Computed values

- AsBi3O7 (space group #20): DFT-HSE06 theoretical E_g^dir 3.23 eV, bandgap calculated with spin–orbit coupling (SOC) 2.60 eV, theoretical SOC-corrected minimum direct gap 2.77 eV